Task: estimate the DFT (r2SCAN) result for MgAl2GeO6 (space group R3, No. 146).
Answer: total magnetic moment 0.00 μB/formula unit

Q: What does hybrid DFT (HSE06) give for Zr2CrWTa4C8 (space group P-1, No. 2) (remark: another spin order may be lower)?
A: The total magnetic moment is 2.32 μB per formula unit.

Task: estimate the DFT (r2SCAN) result for CoGe2 (space group Fm-3m).
Answer: total magnetic moment 0.00 μB per formula unit

Task: estimate the PBE+U result for FeMnVO6 (space group P4_2nm, No. 102) (remark: another spin order may be lower).
Answer: magnetic moment 2.00 μB per formula unit

Task: estimate the DFT-PBE result for Co2Cu (space group P4/mmm, No. 123) (remark: another spin order may be lower).
Answer: total magnetic moment 3.55 μB/formula unit

Q: What does DFT (r2SCAN) give for CuWO3 (space group P-1, No. 2)?
A: The magnetic moment per formula unit is 0.00 μB.

Q: What does r2SCAN+rVV10 give for KTiO2F perovskite (space group P4/mmm, No. 123)?
A: The net moment per formula unit is 0.00 μB.

Q: What does DFT (r2SCAN) give for ScZrPd (space group P4/nmm, No. 129) (remark: the magnetic order is undecided)?
A: The total magnetic moment is 0.8 μB per formula unit.

Task: estimate the DFT (r2SCAN) result for PtAsS (space group P2_13, No. 198).
Answer: magnetic moment per formula unit 0.00 μB

Task: estimate the HSE12s result for Co2PdPtNi8 (space group C2/m, No. 12) (remark: another spin order may be lower).
Answer: magnetic moment per formula unit 13.15 μB

Task: estimate the DFT (r2SCAN) result for CaPt2 (space group P6_3/mmc, No. 194).
Answer: magnetic moment per formula unit 0.00 μB

Q: What does rev-vdW-DF2 give for Zr7Se12 (space group P-31m)?
A: The net moment m per formula unit is 0.00 μ_B.

Task: estimate the DFT-PBEsol result for LiBi6Te2 (space group P-3m1, No. 164).
Answer: magnetic moment 0.00 μB/formula unit

Task: estimate the hybrid DFT (HSE06) result for MgZnSi2N4 (space group Pc, No. 7).
Answer: total magnetic moment per formula unit 0.00 μB

Q: What does MGGAC give for Mn2PdAu3 (space group Cmmm)?
A: The magnetic moment is 0.00 μB/formula unit.

Q: What does DFT (r2SCAN) give for Rb2CoC2O6 (space group Fdd2, No. 43)?
A: The magnetic moment is 0.00 μB/formula unit.